Simulation summary

At the r2SCAN+rVV10 level, Bi2 Cr1 S4 in C2/m (remark: the magnetic order is undecided) shows a magnetic moment per formula unit of 0.99 μB.
According to r2SCAN, beta-BaZn2As2 has a net moment of 0.00 μB per formula unit.
According to r2SCAN+rVV10, Cu1 In1 S4 Sn2 in P21 has a magnetic moment per formula unit of 0.00 μB.
At the r2SCAN level, C1 Co3 Hg1 in Pm-3m (remark: another spin order may be lower) shows a total magnetic moment of 4.93 μB per formula unit.
According to r2SCAN, Al2 As4 Ge1 Mg1 in Pmn21 has a total spin moment per formula unit of 0.00 μB.
According to r2SCAN, C1 Ca1 Rh3 in Pm-3m (remark: the magnetic order is undecided) has a net moment of 0.42 μB/formula unit.
According to r2SCAN, NaGaBr3 in R-3 has a magnetic moment per formula unit of 0.00 μB.
At the LAK level, RuCo3Si4 in R3 (remark: other calculations of this phase find no net moment) shows a net magnetic moment of 2.99 μB/formula unit.
According to r2SCAN, As1 Be2 N3 in Imm2 has a net magnetic moment of 0.00 μB/formula unit.
According to HSE12s, C1 Cr1 Hf1 N1 in Imma (remark: another spin order may be lower) has a total magnetic moment per formula unit of 2.85 μB.
At the r2SCAN+rVV10 level, As1 La1 Sc1 in P4/nmm shows a net moment of 0.95 μB per formula unit.
At the r2SCAN level, FeNi2 in I4/mmm shows a total spin moment of 4.22 μB per formula unit.